Calculated properties

YAg(CO₃)₂ in #15
functional: DFT (r2SCAN)
n-type DOS effective mass: 0.85 m_0
N_C (300 K): 2e+19 cm^-3
energy offset of the second conduction band from the first: 1.48 eV
hole mass: 19 m_0
hole density-of-states effective mass: 19 m_0
N_V (300 K): 2.1e+21 cm^-3

ScSbO₄ in #30
functional: hybrid DFT (HSE06)
calculated VBM–CBM gap: 4.31 eV

BaSn₃ in #194
functional: DFT (r2SCAN)
B_0: 33 GPa

Cu₁₀InSn in #12, -0.8% (010) biaxial strain
functional: DFT (r2SCAN)
near-Fermi-level density of states (DOS, window half-width ≈ 0.4 eV): 0.269 states/eV per atom
total energy per atom referenced to zero strain: 1.110 meV atom⁻¹
direction-averaged in-plane stress σ_ip (positive for tension): -1.458 GPa